Simulation summary

According to r2SCAN+U+rVV10, Au2MnCl8 [C2/c] has a total magnetic moment per atom of 0.00 μB per atom.
At the r2SCAN+rVV10 with HSE06 band edges level, a magnesium-on-gallium antisite in Ga2MgSe2S2 [R-3m] (at the allowed chemical potentials that minimize its formation energy) shows an E_f(q = +1, E_F = E_VBM) of 0.60 eV, an E_f(q = 0, E_F = E_VBM) of 1.13 eV and an E_f(q = -1, E_F = E_VBM) of 1.76 eV.
According to r²SCAN, the (100) surface plane of NbTi3C [C2/m] has a workfunction of 4.12 eV.
According to r2SCAN+rVV10, C12H10Cl3NO3S [P2_1/m] has a main component V_zz of the EFG tensor at N of 3.46 ×10²¹ V/m², a (V_xx − V_yy)/V_zz at the N site of 0.03, a modulus of the nitrogen nuclear quadrupole coupling e²Qq/h of 1.71 MHz, a highest N NQR frequency of 1.29 MHz, a main component V_zz of the EFG tensor at S of -1.43 ×10²¹ V/m² and a (V_xx − V_yy)/V_zz at the S site of 0.08.
According to r²SCAN, GaSc4S3 [I4/mmm] has a ρ of 3.87 g/cm³, an E_compound − E_competing phases of 22 meV/atom, a cohesion energy of 5.22 eV per atom and a DOS at the Fermi level of 0.25 per eV per atom.
According to r2SCAN with HSE06 band edges, an oxygen-on-fluorine antisite in SbO2F [Cc] (remark: further charges may be stable) has a ZPL position for electron capture by a center of charge 0 of 1.70 eV.
According to r2SCAN+rVV10 shifted to the HSE06 gap, GaSbI [C2/m] has a refractive index at 589 nm for light polarized nearly perpendicular to the ab plane of 2.90, an index of refraction for b-polarized light (589 nm) of 3.33 and a refractive index at 589 nm in a direction 5° from the a axis of 4.22.
According to r²SCAN, Pd5La3Si [Imma] has a D(E_F) of 0.47 per eV per atom.
According to HSE06, Cs3SbF6 [R3] has a computed bandgap energy of 5.87 eV.
At the r²SCAN level, Rh6La2P [Fm-3m] shows a μ_Rh of 0.14 Bohr magnetons.
According to r²SCAN, AlVPd2 [P4/mmm] has an Im ε_inter at ħω = 0.5 eV of 48, an Im ε_inter at ħω = 0.75 eV of 32, an Im ε_inter at ħω = 1 eV of 30, an Im ε_inter at ħω = 1.25 eV of 25, an Im ε_inter at ħω = 1.5 eV of 26 and an Im ε_inter at ħω = 2 eV of 25.
At the r²SCAN level, V2CSn MAX phase shows a frequency of the lowest Γ-point optical mode (negative values denote imaginary frequencies) of 74.70 1/cm.